First-principles data

[PET-OMAD-S (machine-learned potential)] K2CuBiI6 (Fm-3m): unit-cell volume = 1564 Å³, number of formula units Z = 4
[r²SCAN+U] NiTiMoO6 (Cm, #8): unit-cell volume (18 atoms) = 208.1 Å³, volume per atom = 11.56 Å³